DFT results

When Sc4Pt3In (P4/mmm, No. 123) is calculated with r²SCAN, the shear modulus G is 42.0 GPa, the elastic modulus is 113 GPa, the Poisson coefficient is 0.35, the crystallographic density Dx is 9.75 g/cm³, the B is 126 GPa and the universal anisotropy index A^U is 0.90. When Mg16PtAl12 (Cm, No. 8) is calculated with r²SCAN, the shear modulus G is 27.9 GPa, the elastic modulus is 72.0 GPa, the Poisson coefficient is 0.29, the crystallographic density Dx is 2.69 g/cm³, the B is 56.7 GPa and the universal anisotropy index A^U is 0.26.